Ta2KRb3Cs2O8 [R3, rhombohedral] | r2SCAN | G: 9 GPa | E: 22 GPa
Sn2Y2La2O [I4/mmm, tetragonal] | r2SCAN (remark: metallic, and in good metals electrons carry most of the heat) | electronic thermal conductivity from the Wiedemann–Franz law at 300 K: 5.1 W/m·K | B/G: 1.73 | longitudinal acoustic velocity: 4.48 km s⁻¹ | transverse elastic wave velocity vt: 2.56 km s⁻¹ | Debye sound velocity vD: 2.84 km s⁻¹ | ΘD: 282 K | glass limit of κ_lat: 0.59 W/m·K
HfCe3K3S8 [R-3m, rhombohedral] | r2SCAN+rVV10 | ΔE_hull: 23 meV/atom | energy of cohesion: 5.20 eV atom⁻¹ | density: 3.77 g/cm^3 | energy of formation including the spin-orbit interaction: -2.066 eV atom⁻¹
TiCa6O8 [Fm-3m, cubic], conduction electrons | HSE06+SOC | thermoelectric power at 900 K and a carrier density of 1e+18 cm⁻³: -798 μV K⁻¹ | thermoelectric power at 900 K and a carrier density of 1e+19 cm⁻³: -600 μV K⁻¹ | thermoelectric power at 900 K and a carrier density of 1e+20 cm⁻³: -402 μV K⁻¹ | thermoelectric power at 900 K and a carrier density of 1e+21 cm⁻³: -209 μV K⁻¹
Hf3Y4 [I4/mmm, tetragonal], +1% biaxial strain in the (001) plane | optB88-vdW (remark: doubtful: the average over energy may be far from the value at the Fermi level itself, and can even change the other way) | density of states within about 0.2 eV of the Fermi energy: 1.675 states/eV per atom
cubic LuS (100) on top of half-Heusler VFeSb (100) | r2SCAN+rVV10 | shortest interatomic distance across the interface: 2.36 Å | interfacial dipole shift: -1.31 eV
YNa2SbSe4 [P2/m, monoclinic] | r2SCAN+rVV10 | average Bader volume of Na: 9.6 Å³ | average Bader volume of Y: 15.2 Å³ | average Bader volume of Sb: 21.7 Å³ | average Bader volume of Se: 36.6 Å³
CaRuPtSi2 [I-4m2], Ge substituting for Si, 1 in 10 | r2SCAN | energy of substitution: 0.52 eV
CoCa2Si2 [C2/m, monoclinic] | r2SCAN | worst-axis resistivity scaling figure of merit ρ0 × λ: 55.9 ×10⁻¹⁶ Ω m²
TiBa4P4 [P-43n, cubic], at 300 K | r2SCAN+rVV10 | lattice thermal conductivity: 2.0 W/m·K | lattice thermal conductivity κ_pure of isotopically pure material: 2.0 W/m·K | lattice thermal conductivity κL for 100 nm grains: 1.1 W/m·K | lattice thermal diffusivity: 1.6 mm²/s | CV: 1.23 MJ/(m³ K) | anharmonic phonon line width in % of frequency (heat-capacity-weighted average): 2.9
Hf3SnO8 [P2], Hf vacancy, site 1a at 0 0 0 | r2SCAN with HSE06 band edges | emission FWHM at 300 K for electron capture in charge state -3: 0.76 eV
silicon carbide [P3m1, trigonal] | r2SCAN | single-crystal elastic constant C11: 530 GPa | single-crystal elastic constant C12: 103 GPa | single-crystal elastic constant C13: 51.3 GPa | single-crystal elastic constant C33: 575 GPa | single-crystal elastic constant C44: 173 GPa | single-crystal elastic constant C14: -33.5 GPa
Zn3RuY4 [Pmmm, orthorhombic] | r2SCAN | worst-axis resistivity scaling figure of merit ρ0 × λ: 21.2 ×10⁻¹⁶ Ω m²
Tl2SiSe3 [P-1, triclinic] | PBEsol | min. optical phonon freq. at Γ (imag. as negative): 24.00 cm⁻¹
C16H8N2 [P-1, triclinic], at 3 GPa | r2SCAN+D3(BJ) (remark: without LO-TO splitting) | highest-frequency Γ mode without LO–TO splitting: 3239 cm⁻¹
ZnAuNb4C2 [P-6m2, hexagonal], neutral niobium antisite on the gold site (Nb_Au), 32-atom cell | r2SCAN | mean radial displacement of the defect's first coordination shell (positive outward): -0.003 Å | max. displacement of host atoms: 0.056 Å
NbCrAlO6 [P4_2nm, tetragonal] | r2SCAN+SOC | Cr orbital moment for magnetization along the c axis: -0.032 μ_B | orbital magnetic moment of chromium with spins along the a axis: -0.032 μ_B
InSi4P [C2] | r2SCAN | average volume per atom: 23.4 Å3/atom
Au3Ba2 [R-3m, rhombohedral] | r2SCAN | single-crystal elastic constant C11: 70.1 GPa | single-crystal elastic constant C12: 42.3 GPa | single-crystal elastic constant C13: 26.6 GPa | single-crystal elastic constant C33: 40.9 GPa | single-crystal elastic constant C44: 19.3 GPa | single-crystal elastic constant C14: -5.2 GPa
SnMgAsP [I2_12_12_1, orthorhombic] | strained cells' stresses (r2SCAN+rVV10) | longitudinal modulus CL as entered in AMSET: 95 GPa
NbAg2KSe4 [Ama2, orthorhombic] | r2SCAN+rVV10 | density: 4.74 g/cm^3 | signed distance to the hull of all other phases (positive above): 20 meV/atom | energy of cohesion: 3.83 eV atom⁻¹
Rh2LaB2 [Fddd, orthorhombic] | r2SCAN | plasma energy ħω_p: 3.51 eV | Fermi velocity vF (rms): 4.32 ×10⁵ m/s | ρ·λ: 18.7 ×10⁻¹⁶ Ω m² | minimum plasma frequency: 3.00 eV | highest plasma frequency ωp in any direction: 4.30 eV | resistivity scaling figure of merit ρλ for the best axis: 13.7 ×10⁻¹⁶ Ω m²
Sc5Ge3C [P6_3/mcm, hexagonal] | r2SCAN | density: 4.63 g/cm^3
C18H6Ag2N14 [P2_1/c, monoclinic] | r2SCAN+rVV10 | interlayer d-spacing of the bulk: 5.45 Å | shortest interlayer contact: 2.41 Å
Ga8Ru3Y3 [Immm, orthorhombic] | r2SCAN | average Bader volume of Y: 15.6 Å³ | average Bader volume of Ru: 19.8 Å³ | average Bader volume of Ga: 18.2 Å³
Cr3La2Si [P6_3/mmc, hexagonal], on the lattice of U2Cr3Si | rev-vdW-DF2 | calculated Eg: 0.00 eV
GaAuV [P4/nmm, tetragonal] | r2SCAN | calculated Eg: 0.00 eV
SrSbF7 [P-1, triclinic] | r2SCAN | ΔE_hull: 0.0 meV/atom | energy of cohesion: 4.29 eV atom⁻¹ | density: 4.24 g/cm^3 | energy of formation including the spin-orbit interaction: -3.115 eV atom⁻¹
Nb5Sr2O9 [P4/mmm, tetragonal] | r2SCAN (remark: has imaginary modes; may be too low, without LO-TO splitting) | phonon cutoff frequency: 745 cm⁻¹
Cs2UO4 [Pbam] | r2SCAN+rVV10 | ΔEf: -2.82 eV atom⁻¹ [lab value: Cs2UO4 (I4/mmm): formation enthalpy = -2.856 eV/atom (298 K)]
Ga4ZnSc [Immm, orthorhombic] | r2SCAN | plasma energy ħω_p: 6.30 eV | Fermi velocity vF (rms): 9.75 ×10⁵ m/s | ρ·λ: 12.8 ×10⁻¹⁶ Ω m² | minimum plasma frequency: 5.82 eV | highest plasma frequency ωp in any direction: 7.09 eV | resistivity scaling figure of merit ρλ for the best axis: 10.9 ×10⁻¹⁶ Ω m²
AuAg2La3 [Cmmm, orthorhombic] | r2SCAN | Vzz(Ag): 0.49 ×10²¹ V/m² | EFG asymmetry parameter η at the Ag site: 0.00